Computed values

compound	space group	method	energy separation between the two highest valence bands [eV]
La$_{2}$GaAlO$_{6}$	No. 12	DFT-r2SCAN	0.11